Task: estimate the r2SCAN+rVV10 with HSE06 band edges result for N on S's site in CdS (P63mc) (site 2b at 1/3 2/3 0.96).
Answer: no. of unpaired e⁻ (charge +3) 0.00, no. of unpaired e⁻ (charge +2) 1, no. of unpaired e⁻ (charge +1) 0.00, no. of unpaired e⁻ (charge 0) 1 and no. of unpaired e⁻ (charge -1) 0.00

Q: What does r2SCAN with HSE06 band edges give for tin replacing bismuth (Sn<sub>Bi</sub>) in Ca<sub>2</sub>BiVO<sub>6</sub> (Cmc2<sub>1</sub>, orthorhombic)?
A: The no. of unpaired e⁻ (charge +1) is 0.00, the no. of unpaired e⁻ (charge 0) is 1 and the no. of unpaired e⁻ (charge -1) is 0.00.

Task: estimate the r2SCAN+rVV10 with HSE06 band edges result for oxygen replacing nitrogen (ON) in C<sub>6</sub>H<sub>4</sub>Ag<sub>2</sub>N<sub>8</sub> (Pna2<sub>1</sub>, orthorhombic) (4a position with (x, y, z) = (0.15, 0.28, 0.47)).
Answer: no. of unpaired e⁻ (charge +1) 0.00, no. of unpaired e⁻ (charge 0) 1 and no. of unpaired e⁻ (charge -1) 0.00

Q: What does r2SCAN with HSE06 band edges give for lanthanum replacing hafnium (LaHf) in monoclinic HfO<sub>2</sub> (P2<sub>1</sub>/c, monoclinic)?
A: The no. of unpaired e⁻ (charge +1) is 0.00, the no. of unpaired e⁻ (charge 0) is 1 and the no. of unpaired e⁻ (charge -1) is 0.00.

Task: estimate the r2SCAN with HSE06 band edges result for a tungsten-on-lanthanum antisite (WLa) in low-temperature La<sub>2</sub>WO<sub>6</sub> (4a position with (x, y, z) = (0.07, 0.08, 0.92)) (remark: further charges may be stable).
Answer: no. of unpaired e⁻ (charge +3) 0.00, no. of unpaired e⁻ (charge +1) 2, no. of unpaired e⁻ (charge 0) 1, no. of unpaired e⁻ (charge -2) 1 and no. of unpaired e⁻ (charge -3) 0.00

Q: What does r2SCAN+rVV10 with HSE06 band edges give for O on P's site in In4AsP3 (Amm2) (site 4d at 0 0.25 0.62)?
A: The no. of unpaired e⁻ (charge +1) is 0.00 and the no. of unpaired e⁻ (charge 0) is 1.

Task: estimate the r2SCAN with HSE06 band edges result for oxygen replacing fluorine (OF) in Sr<sub>2</sub>BN<sub>2</sub>F (Pnma, orthorhombic) (remark: further charges may be stable).
Answer: no. of unpaired e⁻ (charge 0) 1 and no. of unpaired e⁻ (charge -1) 0.00

Q: What does r2SCAN with HSE06 band edges give for lithium replacing zinc (Li<sub>Zn</sub>) in Zn<sub>4</sub>V<sub>2</sub>O<sub>9</sub> (P2<sub>1</sub>, monoclinic) (2a position with (x, y, z) = (0.26, 0.38, 0.74))?
A: The no. of unpaired e⁻ (charge +1) is 0.00, the no. of unpaired e⁻ (charge 0) is 1 and the no. of unpaired e⁻ (charge -1) is 0.00.

Task: estimate the r2SCAN+rVV10 with HSE06 band edges result for antimony replacing tin (SbSn) in Cu<sub>2</sub>CdSnTe<sub>3</sub>S (Cm, monoclinic).
Answer: no. of unpaired e⁻ (charge +1) 0.00 and no. of unpaired e⁻ (charge 0) 1

Task: estimate the r2SCAN with HSE06 band edges result for lithium replacing zinc (LiZn) in ordered inverse spinel Zn<sub>2</sub>TiO<sub>4</sub> (4a position with (x, y, z) = (0, 0.24, 0)) (remark: further charges may be stable).
Answer: no. of unpaired e⁻ (charge 0) 1 and no. of unpaired e⁻ (charge -1) 0.00

Task: estimate the r2SCAN with HSE06 band edges result for an oxygen-on-fluorine antisite (OF) in La<sub>3</sub>Mo<sub>4</sub>O<sub>16</sub>F (P-1, triclinic).
Answer: no. of unpaired e⁻ (charge +1) 0.00, no. of unpaired e⁻ (charge 0) 1 and no. of unpaired e⁻ (charge -1) 0.00

Q: What does r2SCAN with HSE06 band edges give for interstitial Cu in PdSO4 (C2/c) (remark: further charges may be stable)?
A: The no. of unpaired e⁻ (charge +1) is 0.00 and the no. of unpaired e⁻ (charge 0) is 1.

Q: What does r2SCAN with HSE06 band edges give for P vacancy in Li2Mg2P3O9N (P213)?
A: The no. of unpaired e⁻ (charge +3) is 0.00, the no. of unpaired e⁻ (charge +1) is 0.00, the no. of unpaired e⁻ (charge -1) is 0.00, the no. of unpaired e⁻ (charge -2) is 1 and the no. of unpaired e⁻ (charge -3) is 0.00.

Task: estimate the r2SCAN with HSE06 band edges result for Mg vacancy in rock-salt MgS (Fm-3m).
Answer: no. of unpaired e⁻ (charge +3) 1, no. of unpaired e⁻ (charge +2) 0.00, no. of unpaired e⁻ (charge -1) 1 and no. of unpaired e⁻ (charge -2) 0.00

Q: What does r2SCAN+rVV10 with HSE06 band edges give for lanthanum replacing strontium (LaSr) in Sr<sub>4</sub>BiI<sub>5</sub> (C2/m, monoclinic) (atomic position 4i: 0.5, 0, 0.76) (remark: further charges may be stable)?
A: The no. of unpaired e⁻ (charge +1) is 0.00 and the no. of unpaired e⁻ (charge 0) is 1.

Task: estimate the r2SCAN+rVV10 with HSE06 band edges result for Eu on In's site in ZnInAsTe (R3m) (remark: further charges may be stable).
Answer: no. of unpaired e⁻ (charge 0) 6 and no. of unpaired e⁻ (charge -1) 7

Task: estimate the r2SCAN with HSE06 band edges result for an yttrium self-interstitial (Y<sub>i</sub>) in h-YInO<sub>3</sub> (remark: further charges may be stable).
Answer: no. of unpaired e⁻ (charge +3) 0.00 and no. of unpaired e⁻ (charge +2) 1

Task: estimate the r2SCAN with HSE06 band edges result for interstitial O in In2Si2O7 (C2/m).
Answer: no. of unpaired e⁻ (charge +1) 1, no. of unpaired e⁻ (charge 0) 0.00 and no. of unpaired e⁻ (charge -2) 0.00

Task: estimate the r2SCAN with HSE06 band edges result for Al on Ge's site in Ag2MgGeO4 (I-4).
Answer: no. of unpaired e⁻ (charge 0) 1 and no. of unpaired e⁻ (charge -1) 0.00

Q: What does r2SCAN with HSE06 band edges give for interstitial Ti in Ti3Sn7O20 (Cmmm) (remark: further charges may be stable)?
A: The no. of unpaired e⁻ (charge +4) is 0.00, the no. of unpaired e⁻ (charge +3) is 1 and the no. of unpaired e⁻ (charge +2) is 0.00.

Q: What does r2SCAN with HSE06 band edges give for barium replacing gold (BaAu) in half-Heusler ScAuSn (F-43m, cubic)?
A: The no. of unpaired e⁻ (charge +1) is 0.00 and the no. of unpaired e⁻ (charge 0) is 1.

Q: What does r2SCAN with HSE06 band edges give for Li on Ca's site in Ca3B2N4 (Pnnm) (site 4g at 0.25 0.24 0) (remark: further charges may be stable)?
A: The no. of unpaired e⁻ (charge 0) is 1 and the no. of unpaired e⁻ (charge -1) is 0.00.

Q: What does r2SCAN+rVV10 with HSE06 band edges give for nitrogen replacing oxygen (NO) in Bi<sub>6</sub>TeO<sub>12</sub> (R-3, rhombohedral) (crystallographic site 18f, atomic coordinates (0.04, 0.17, 0.88))?
A: The no. of unpaired e⁻ (charge +1) is 0.00, the no. of unpaired e⁻ (charge 0) is 1 and the no. of unpaired e⁻ (charge -1) is 0.00.

Q: What does r2SCAN+rVV10 with HSE06 band edges give for C on P's site in NaP15 (P-1) (site 2i at 0.02 0.44 0.34)?
A: The no. of unpaired e⁻ (charge 0) is 1 and the no. of unpaired e⁻ (charge -1) is 0.00.